| crystal | symmetry | theory | remark | result |
|---|---|---|---|---|
| CdGa2SnO6 | P-6m2 | r2SCAN | - | cell volume V 127.4 Å³; number of formula units Z 1 |
| InTe | Fm-3m | vdW-DF2 | - | volume of the unit cell (8 atoms) 284.8 Å³ |
| C10H10Cl6IN2P | C2/m | rVV10 | - | volume of the conventional unit cell (Z = 2) 876.2 Å³; volume per atom 14.60 Å³ |
| Sr2HfTiO6 | P4mm | MACE-MPA-0 (machine-learned potential) | - | unit cell volume 133.0 Å³; number of atoms in the cell 10 |
| MgZn | Amm2 | PBE | - | unit cell volume 74.69 Å³; number of atoms in the cell 4 |
| VCo2Pb | Fm-3m | PBEsol | - | unit cell volume 219.8 Å³; number of atoms in the cell 16; volume per atom 13.74 Å³ |
| Sr2MnTe2F2 | P-4m2 | r2SCAN | - | conventional cell volume 172.2 Å³; number of formula units Z 1 |
| MnFe7 | Cmmm | PBEsol | - | unit cell volume (Z = 2) 172.8 Å³ |
| Au2ZrAl | P4/mmm | r²SCAN+D3(BJ) | - | unit-cell volume 69.48 Å³; number of formula units Z 1 |
| Mg2ScCu | I4/mmm | PBEsol | - | unit cell volume 306.5 Å³; number of formula units Z 4 |
| Na2MgMn2P2H2 | I4/mmm | r2SCAN | - | volume of the conventional unit cell 266.6 Å³; number of formula units Z 2 |
| β-WSi2 | - | PBEsol | - | unit-cell volume (9 atoms) 119.7 Å³ |
| ordered Ta1.5Nb0.5W | Cmm2 | HSE06 | - | conventional cell volume 206.3 Å³; number of atoms in the cell 12 |
| RbLi5O6 | Imm2 | PBEsol | - | unit cell volume 271.5 Å³; number of atoms in the cell 24; volume per atom 11.31 Å³ |
| Ba2Zn2AsSbF2 | P4mm | r2SCAN | - | unit-cell volume 182.5 Å³; number of atoms in the cell 8 |
| ZrPtAg | I4mm | r2SCAN | - | cell volume V 108.5 Å³; number of formula units Z 2 |
| KInS2 | R-3m | PBE | - | cell volume V (hexagonal axes) 296.0 Å³; number of atoms in the cell 12 |
| CaLa2Zn6 | P6/mmm | PBEsol | - | conventional cell volume 192.7 Å³; number of formula units Z 1; volume per atom 21.41 Å³ |
| Ag5CuCl8 | I-4 | r²SCAN+U+rVV10 | - | conventional cell volume (28 atoms) 619.6 Å³; volume per atom 22.13 Å³ |
| Mg6Ga5Ge | Cmmm | r2SCAN | - | unit-cell volume (24 atoms) 443.8 Å³ |
| Ag6GeSO8 | I41/amd | PBEsol | - | conventional cell volume (Z = 4) 869.0 Å³ |
| Cs2CuIrI6 | Fm-3m | PBEsol | - | unit cell volume 1350 Å³; number of atoms in the cell 40 |
| Cs2TlIn3I6 | C2/m | r²SCAN+rVV10 | - | unit cell volume (24 atoms) 1063 Å³ |
| Ta4RuAu | P4/mmm | PET-OMat-S (machine-learned potential) | doubtful: it relaxed to a cell whose proportions differ from the given one's by over 8% | unit-cell volume (6 atoms) 105.5 Å³; volume per atom 17.58 Å³ |